With r2SCAN meta-GGA, we obtain for HfZrO4 in I41md a ⟨V_Bader⟩(Hf) of 9.8 Å³, a ⟨V_Bader⟩(Zr) of 9.8 Å³ and a ⟨V_Bader⟩(O) of 11.9 Å³. Calculations on LiNb3O8 in P21/c with r2SCAN meta-GGA (remark: without LO-TO splitting) yield a highest-frequency Γ mode without LO–TO splitting of 902 cm⁻¹. Calculations on holes in niobium dioxyfluoride in Ima2, #46 with r2SCAN with spin–orbit coupling yield a Seebeck coefficient α for a doping density of 1e+18/cm³ at 900 K of 843 uV/K, a Seebeck coefficient α for a doping density of 1e+19/cm³ at 900 K of 644 uV/K, a Seebeck coefficient α for a doping density of 1e+20/cm³ at 900 K of 446 uV/K and a Seebeck coefficient α for a doping density of 1e+21/cm³ at 900 K of 249 uV/K. With r2SCAN+rVV10, we obtain for a LaOI/WSi₂N₄ heterobilayer an interface binding energy of 14.3 meV Å⁻², an interlayer spacing of 3.55 Å and a potential step due to the interface dipole of 0.0499 eV. Calculations on BaTe₃O₇ in P2₁/c, #14 (T = 300 K) with r2SCAN meta-GGA yield an a-axis lattice thermal conductivity of 1.1 W/(m K), a κL along b of 0.96 W/(m K) and a c-axis phonon thermal conductivity kph of 1.2 W/(m K). With r2SCAN meta-GGA, we obtain for VNiP in Pnma a r.m.s. amplitude of vibration of phosphorus parallel to the a axis at 298 K of 0.060 Å, a √⟨u_b²⟩ of P at 298 K of 0.059 Å and a root-mean-square displacement of phosphorus along the c axis at 298 K of 0.062 Å. With r2SCAN meta-GGA, we obtain for Er₃NdS₆ in P2₁/m, #11 (T = 300 K) a phonon thermal conductivity of 3.5 W/(m K), an isotope-pure lattice thermal conductivity (LTC) of 3.6 W/(m K), a κ_lat (grain size 100 nm) of 2.3 W/(m K), a lattice contribution to the thermal diffusivity of 2.1 mm²/s, an isochoric heat capacity Cv of 1.66 MJ/(m³ K) and a heat-capacity-weighted mean anharmonic linewidth relative to frequency (%) of 1.7. Calculations on CoCrNb in Amm2, #38 with PBEsol+DMFT at 600 K with a fixed double counting, paramagnetic yield a charge gap of the paramagnetic DMFT solution of 0.0 eV, a DMFT mass enhancement 1/Z of 1.30, a DMFT-calculated electronic heat capacity coefficient per f.u. of 12.4 mJ/(mol K²), a largest instantaneous local magnetic moment along one axis from DMFT of 2.15 Bohr magnetons and a largest long-time local moment (z component, paramagnetic DMFT) of 0.60 Bohr magnetons. Calculations on Ca₂CO₃F₂ in Pbcn, #60 with r2SCAN meta-GGA yield a Raman shift of the strongest line of 1099 cm⁻¹, a percentage share of the strongest Raman line in the spectrum's area of 20, a scattering efficiency per unit path length and solid angle of the strongest Raman peak of 23 ×10⁻⁹ per cm per sr, a spectrally integrated Raman efficiency (all bands) of 120 ×10⁻⁹ per cm per sr and an average electronic dielectric constant of 2.59. With r2SCAN meta-GGA, we obtain for WTaB₂(211̄) in C2/m, #12 (remark: on (21−1), next to B and Ta) an E_ads(dissociated N₂, adjacent fragments, r2SCAN) of -1.80 eV. With HSE06 hybrid DFT, we obtain for Ba2Ge2Te5 in Pna21 a calculated bandgap of 1.35 eV. Calculations on CrMnK₃O₈ in R3m, #160 with HSE06 hybrid DFT yield a calculated bandgap of 2.05 eV. Calculations on rutile molybdenum dioxide with r2SCAN+U yield a root-mean-square displacement of Mo along one axis at 0 K of 0.030 Å and a root-mean-square displacement of O along one axis at 0 K of 0.053 Å. With r2SCAN+rVV10, we obtain for C₁₈H₁₆ in C2/c, #15 an E_hull of 133 meV per atom, a cohesive energy of 5.20 eV atom⁻¹ and a mass per unit volume of 1.34 g/cm3. Calculations on ZnBa₅ in C2/m, #12 with r2SCAN meta-GGA yield a shear modulus G of 7.0 GPa, a Young modulus of 17.2 GPa, a transverse contraction ratio of 0.22, a mass per unit volume of 3.81 g/cm3, a modulus of hydrostatic compression of 10.2 GPa and a Ranganathan–Ostoja-Starzewski anisotropy index of 0.52. With r2SCAN meta-GGA, we obtain for Ca2Ag3Sn4 in Fmmm a width of the energy range where the principal components of Re ε differ in sign of 0.00 eV and an average interband ε₂ between 800 and 2500 nm of 54. With PBE0, we obtain for the O–La complex (Oᵢ–La_Al) in α-aluminum oxide a (+2/+1) defect level above the top of the valence band of 0.82 eV, a (+1/0) defect level above the top of the valence band of 1.79 eV and a (0/-2) defect level above the top of the valence band of 4.66 eV. With r2SCAN meta-GGA, we obtain for MgCdHf2Ti2O10 in Cm (remark: doubtful) an electron effective mass m* of 4.47 m₀. Calculations on germanium monoselenide in R3̄m, #166 with r2SCAN+rVV10 yield a first-neighbor distance r(Ge–Se) of 2.55 Å. With r2SCAN+D3(BJ)-ATM, we obtain for a Cl substitutional on F in sodium hexafluorostannate in P3̄1m, #162 (sublattice concentration 1/36) (remark: doubtful: the cell isn't fully relaxed) a substitution energy of 2.47 eV. Calculations on Mg3Cu2ZnSi2 in P3m1 with GGA-PBEsol yield a formation enthalpy of -0.05 eV atom⁻¹. With GGA-PBEsol, we obtain for NiAuPd3Ag in P-6m2 an atomic volume of 14.9 A^3/atom. Calculations on C(0001) [P6₃/mmc] grown on MgO(100) [Fm3̄m] with r2SCAN+rVV10 (remark: this method failed a lab check: work of separation) yield a work of interfacial separation of 0.382 J/m2. With r2SCAN meta-GGA, we obtain for MoMn4SiC in Cmc21 a ⟨V_Bader⟩(Mo) of 15.2 Å³, a ⟨V_Bader⟩(Mn) of 10.6 Å³, a ⟨V_Bader⟩(Si) of 14.2 Å³ and a ⟨V_Bader⟩(C) of 9.5 Å³. Calculations on Au₂Ho(001) in I4/mmm, #139 (outermost layer Au, subsurface Ho) with r2SCAN meta-GGA yield an isotropic part of the surface stress tensor (positive for tension) of 1.4 N/m. Calculations on Cd₂SiS₄ in I4̄, #82 with HSE06 hybrid DFT yield a calculated bandgap of 3.16 eV. With rev-vdW-DF2, we obtain for Pt₃SeS₃Te₂ in P3m1, #156 (ordered P3m1 structure with 0% unlike-atom pairs) an atomic volume of 20.5 A^3/atom. With r2SCAN with spin–orbit coupling, we obtain for electrons in Ag₅LaF₈ in I4̄m2, #119 a Seebeck coefficient α for a doping density of 1e+18/cm³ at 600 K of -509 uV/K, a Seebeck coefficient α for a doping density of 1e+19/cm³ at 600 K of -313 uV/K and a Seebeck coefficient α for a doping density of 1e+20/cm³ at 600 K of -135 uV/K. Calculations on an Au substitutional on Ga in monoclinic gallium(III) oxide (4i, frac. coords. 0.34 0 0.19, growth conditions minimizing the defect's E_form) with r2SCAN with HSE06 band edges yield a defect formation energy E^f for a mid-gap Fermi level of 3.07 eV. With r2SCAN+rVV10 shifted to the HSE06 gap, we obtain for Ba8P3NCl4 in R-3m a calculated absorption onset relative to the band gap of 0.04 eV, a threshold energy for direct absorption of 10 per micrometer of 2.53 eV, a direct-transition absorption coefficient α(589 nm) of 5.2 per μm and an ideal solar conversion efficiency of a 0.5 micron thick PV cell without phonon-assisted absorption of 26.5 %. Calculations on ordered In₀.₂₅Al₀.₁₂₅Ga₀.₆₂₅P₀.₇₅Sb₀.₂₅ in Pm, #6 with HSE06 hybrid DFT yield a calculated bandgap of 0.41 eV. Calculations on SnGeO₃ in R3̄, #148 with rVV10 (remark: doubtful: differences from other cells or methods may come from unequal k-meshes, smearings or other settings) yield a directional harmonic mean hole mass ⟨1/mh*⟩⁻¹ of 0.631 m₀.